DFT results

At the HSE06+D3 level, Rb2AsSe2 (P2_1/c, no. 14) shows a unit-cell volume (Z = 4) of 692.4 Å³ and a volume per atom of 34.62 Å³.

According to PET-OMAD-S (machine-learned potential), InZnF6 (R-3, no. 148) has a unit-cell volume (hexagonal axes, Z = 3) of 328.1 Å³.